First-principles data

crystal; space group; functional; remark; energy of formation [eV/atom]
AcO; R3m; r2SCAN+rVV10; -; -3.02
intermetallic Fe₄PdMn₄; I4/mmm, No. 139; DFT (PBEsol); doubtful; 0.07